Simulation summary

r²SCAN+rVV10 run on La4Ac2TlIn (P4/mmm) finished: volume of the conventional unit cell = 270.6 Å³, number of formula units Z = 1, volume per atom = 33.83 Å³
r²SCAN run on W4Co15 (P63/m, hexagonal) finished: volume of the conventional unit cell = 435.1 Å³, number of atoms in the cell = 38, volume per atom = 11.45 Å³
BEEF-vdW run on BaNiCl6 (R-3m, rhombohedral) finished: volume of the conventional unit cell (hexagonal axes, 24 atoms) = 642.9 Å³
r²SCAN run on ThSi2-type YSi2 (I41/amd) finished: volume of the conventional unit cell (Z = 4) = 230.0 Å³